Calculated properties

Q: What does r2SCAN give for ZrCo4Si2 (P4_2/mnm, no. 136)?
A: The ωp is 3.29 eV, the root-mean-square Fermi velocity is 2.68 ×10⁵ m/s, the ρ0λ product is 14.6 ×10⁻¹⁶ Ω m², the lowest Drude plasma frequency is 3.26 eV, the maximum plasma energy ħω_p is 3.35 eV and the ρλ along the most favorable axis is 14.5 ×10⁻¹⁶ Ω m².

Q: What does r2SCAN with HSE06 band edges give for vanadium replacing Mg in Mg2NbN3 (C2/c, no. 15) (growth conditions giving the lowest defect formation energy) (remark: further charges may be stable)?
A: The formation energy ΔEf with the Fermi level at the center of the bandgap is 0.20 eV.

Q: What does r2SCAN give for LaCoIr (C2/m, no. 12)?
A: The single-crystal elastic constant C46 is 12.5 GPa.

Q: What does r2SCAN give for CoInNbS3 (P21/m)?
A: The single-crystal elastic constant C11 is 49.3 GPa, the single-crystal elastic constant C12 is 9.8 GPa, the single-crystal elastic constant C13 is 21.6 GPa, the single-crystal elastic constant C22 is 117 GPa, the single-crystal elastic constant C23 is 25.8 GPa and the single-crystal elastic constant C33 is 97.9 GPa.